DFT results

Formula  Space group  Method  Remark  Result
ordered Ge0.5Si0.5Sb  R3m  PBE+D3(BJ)  -  unit cell volume (hexagonal axes) 375.5 Å³; number of atoms in the cell 12
LiFeAs  P4/nmm  DFT-PBE  doubtful  volume of the unit cell (6 atoms) 87.99 Å³; volume per atom 14.66 Å³
BNH  C2/m  r2SCAN+rVV10  -  unit cell volume (Z = 8) 214.6 Å³
CsCNS  Pnma  DFT-PBEsol  -  cell volume V 407.6 Å³; number of formula units Z 4
ordered Mg0.5Cd0.5Te  P3m1  DFT-PBEsol  -  unit cell volume 134.4 Å³; number of atoms in the cell 4
K2BaSiO4  Pmn21  DFT (r2SCAN)  -  volume of the unit cell 272.6 Å³; number of formula units Z 2
ScRuGa  Cmcm  HSEsol  -  unit cell volume (12 atoms) 194.3 Å³; volume per atom 16.19 Å³
Ti2Nb4Ni9  P-1  DFT (r2SCAN)  -  cell volume V (15 atoms) 196.9 Å³
Rb4O(CN2)  C2/m  r2SCAN+rVV10  -  conventional cell volume 398.9 Å³; number of atoms in the cell 16
Ta3NbC2N2  Pmm2  DFT (r2SCAN)  -  unit cell volume 89.06 Å³; number of atoms in the cell 8
clinopyroxene LiGe2VO6  -  r2SCAN+U  -  volume of the conventional unit cell (Z = 4) 442.0 Å³; volume per atom 11.05 Å³
BeHg2TeSe2  Cmc21  DFT-PBEsol  -  unit-cell volume (Z = 4) 620.0 Å³
HfSi2O6  C222  DFT-PBE  -  conventional cell volume (18 atoms) 310.1 Å³; volume per atom 17.23 Å³
Se  Pmma  DFT (LDA)  -  conventional cell volume 86.09 Å³; number of atoms in the cell 4
epsilon-TiO  -  PET-OMat-S (machine-learned potential)  -  cell volume 62.98 Å³; number of formula units Z 3
HfSi  F-43m  HSE06+D3  -  cell volume V 215.6 Å³; number of atoms in the cell 8